First-principles data

Formula	Space group	Theory	Result
Ta2CdLi2O7	I4/mmm, no. 139	DFT-PBEsol	unit cell volume (Z = 2) 279.3 Å³
RuScBa3AsO4	P4/nmm, no. 129	r2SCAN+rVV10	unit cell volume (20 atoms) 372.6 Å³; volume per atom 18.63 Å³
PtMo2VTe8	P2/m, no. 10	optB88-vdW	unit cell volume 328.5 Å³; number of atoms in the cell 12; volume per atom 27.38 Å³
VTi2CrN4	I-4m2, no. 119	DFT-r2SCAN	unit cell volume 147.8 Å³; number of atoms in the cell 16
Hf5S8Se2	P-3m1, no. 164	PET-OMat-S+D3(BJ) (machine-learned potential)	unit cell volume 330.6 Å³; number of formula units Z 1; volume per atom 22.04 Å³
In2AuBaSi	I4mm, no. 107	HSEsol	unit cell volume (Z = 2) 242.9 Å³
MnPtPdNi5	P4/mmm	DFT-PBEsol	unit cell volume (8 atoms) 94.41 Å³
ordered In0.5Al1.5NP	Pm, no. 6	PET-MAD-S 1.6 (machine-learned potential)	unit cell volume 130.0 Å³; number of atoms in the cell 8
ordered AgAlS0.5Se1.5	C2, no. 5	PET-OMat-S (machine-learned potential)	unit cell volume (16 atoms) 388.5 Å³
ZrSi2	Cmcm, no. 63	PET-OMat-S (machine-learned potential)	unit cell volume (Z = 4) 202.0 Å³; volume per atom 16.83 Å³
Ge5C7	Cm, no. 8	DFT-PBEsol	unit cell volume 267.0 Å³; number of formula units Z 2
AlGaN2	R3m, no. 160	PET-OMAD-S (machine-learned potential)	unit cell volume (hexagonal axes) 262.5 Å³; number of formula units Z 6
InMgBa2Si2	Pmm2, no. 25	DFT-PBEsol	unit cell volume 177.5 Å³; number of formula units Z 1; volume per atom 29.58 Å³
C7H4BrNO	P21	rVV10	unit cell volume 317.8 Å³; number of formula units Z 2
TaSi	P-6m2, no. 187	HSE12s+SOC	unit cell volume (Z = 1) 31.48 Å³
YLa3Te6	R-3c, no. 167	r2SCAN+rVV10	unit cell volume (hexagonal axes, Z = 6) 2000 Å³
kotoite (Mg3B2O6)	-	DFT-HSE06	unit cell volume (Z = 2) 204.2 Å³
AlFe3Y2	R-3m, no. 166	DFT-r2SCAN	unit cell volume (hexagonal axes, Z = 3) 315.2 Å³
ordered Mg0.25Zn0.75S	P3m1, no. 156	DFT-PBE	unit cell volume (8 atoms) 170.2 Å³; volume per atom 21.28 Å³
TiP-type HfP	-	PET-OMat-S (machine-learned potential)	unit cell volume 144.3 Å³; number of atoms in the cell 8
SnSi3	P3m1, no. 156	DFT-r2SCAN	unit cell volume 187.6 Å³; number of formula units Z 2
RhZr4P	P4/mcc, no. 124	DFT-r2SCAN	unit cell volume (12 atoms) 231.0 Å³; volume per atom 19.25 Å³
BiTlS2	R-3m, no. 166	MS2	unit cell volume (hexagonal axes, 12 atoms) 322.4 Å³
RbAgMgSnO4	P21/c	DFT-r2SCAN	unit cell volume 445.4 Å³; number of formula units Z 4